Simulation summary

Mg2MnNi2 in I4/mmm / PBEsol / volumetric mass density 5.08 g/cm^3 / electronic DOS g(E_F) 0.57 per eV per atom
TaZrC2 in I41/amd / PBEsol / density of states N(E) averaged over approximately E_F ± 0.2 eV 0.274 states/eV per atom